DFT results

| Compound | Symmetry | System | Theory | Remark | Result |
|---|---|---|---|---|---|
| Ti2WSi6 | C222, orthorhombic | - | r²SCAN | - | Vzz at the Ti nucleus -1.95 ×10²¹ V/m²; EFG asymmetry parameter η at the Ti site 0.76; Ti NQCC (absolute value) 11.6 MHz; highest Ti NQR frequency 2.34 MHz; Vzz at the W nucleus 5.69 ×10²¹ V/m²; EFG asymmetry parameter η at the W site 0.07 |
| ordered Rb0.5Na0.5VO3 | C2/c, monoclinic | - | r²SCAN+SOC | - | spin splitting of the valence band 0.00 meV; valence-band linear Rashba/Dresselhaus spin-splitting coefficient 0.00 eV Å; conduction band spin-splitting energy 0.00 meV; spin-splitting strength α in the conduction band 0.00 eV Å |
| AgTaWMo | Pm, monoclinic | - | PET-OMat-S (machine-learned potential) | - | Voigt–Reuss–Hill shear modulus 58.08 GPa; Young's modulus (Voigt–Reuss–Hill average) 157.7 GPa; Poisson's ratio from the Hill-averaged bulk and shear moduli 0.358; speed of sound (longitudinal, polycrystalline) 4.340 km s⁻¹; polycrystalline shear wave velocity 2.042 km s⁻¹; Debye temperature from elastic wave velocities 266.4 K |
| NiGaF5 | I-42d, tetragonal | - | r²SCAN+U | - | total magnetic moment per atom 0.0 μB/atom |
| CuGa2S4 | P-42m, tetragonal | - | r²SCAN | - | Fermi-level DOS projected onto Cu 3d orbitals (per eV per Cu atom) 0.94; Fermi-level DOS projected onto Ga 4s orbitals (per eV per Ga atom) 0.005; Fermi-level DOS projected onto Ga 4p orbitals (per eV per Ga atom) 0.020; Fermi-level DOS projected onto S 3p orbitals (per eV per S atom) 0.54 |
| ordered Rb0.5K0.5TlO | Cm, monoclinic | for T = 300 K | r²SCAN | - | median group velocity of heat-carrying phonons along the direction of lowest thermal conductivity 1.0 km s⁻¹; median lifetime of the phonons responsible for heat conduction along the hardest heat-flow direction 30 ps |
| rhombohedral GeTe(11-20) with a LiTa3O8(110) overlayer | - | - | r²SCAN+rVV10 | - | W_sep 0.30 J m⁻²; shortest distance across the interface 2.06 angstrom; interfacial dipole -1.06 eV |
| ordered In0.2Al0.8N | R-3m, rhombohedral | external pressure of 12 GPa | HSE06+BSE | - | electron–hole binding energy of the lowest direct excitonic state 0.335 eV; refractive index at λ = 589 nm from the Bethe–Salpeter equation 2.352 |
| Rb5GeP3 | Pnma, orthorhombic | - | r²SCAN+rVV10 | - | shear modulus μ 10.1 GPa; Young's modulus 26.0 GPa; Poisson's coefficient ν 0.29; theoretical density 3.39 g/cm3; bulk modulus −V(∂P/∂V) 20.3 GPa; A^U 0.19 |
| CaLa4Te5 | I4/mmm | neutral La vacancy (site 1 of 2), 50-atom cell, from the pure elements | SevenNet-0 (machine-learned potential) | - | energy of formation 0.9 eV |
| ordered MgSe0.2S0.8 | I4/mmm, tetragonal | electron carriers | HSE06+SOC | - | thermopower at 300 K for a doping level of 1e+18 cm⁻³ -448 uV/K; thermopower at 300 K for a doping level of 1e+19 cm⁻³ -254 uV/K; thermopower at 300 K for a doping level of 1e+20 cm⁻³ -87 uV/K; thermopower at 300 K for a doping level of 1e+21 cm⁻³ -23 uV/K |
| ordered Mg0.125Zn0.875S0.625Te0.375 | Cm, monoclinic | Hg(Zn) center (site 4 of 7), on 1 of 14 sublattice sites | vdW-DF3-opt2 | doubtful: it includes the strain energy of another functional's geometry | substitutional energy 1.4 eV |